Within PBE, C<sub>4</sub>NbW<sub>3</sub> in Imm2 is found to have a volume of the conventional unit cell of 172.6 Å³, a number of formula units Z of 2 and a volume per atom of 10.79 Å³. Within HSE06, FrKNaSb in P-3m1 is found to have a volume of the conventional unit cell of 354.4 Å³ and a number of atoms in the cell of 8. Be<sub>2</sub>PdRu in Fm-3m was studied in r²SCAN, where its volume of the conventional unit cell (16 atoms) equals 173.0 Å³. Pb2PF in R-3m was studied in PBE, where its volume of the conventional unit cell (hexagonal axes) equals 281.6 Å³, its number of formula units Z equals 3 and its volume per atom equals 23.46 Å³.